| formula | symmetry | system | functional | remark | electronic heat capacity coefficient γ [mJ/(mol K²)] |
|---|---|---|---|---|---|
| orthorhombic Mo2Fe | Fmmm | - | PBEsol+DMFT | doubtful: the cells may differ in a second way, such as a distortion that only some of them made, so their differences needn't come from the stated change | 10.263 |
| trigonal RuCoCu(10-10) surface | P-3m1 | 4.5 Å film | PBEsol+DMFT | - | 24.831 |